Computed values

compound	space group	method	cell volume V (Z = 2) [Å³]	volume per atom [Å³]
YScIn2N4	Cm	DFT (PBEsol)	201.7	12.61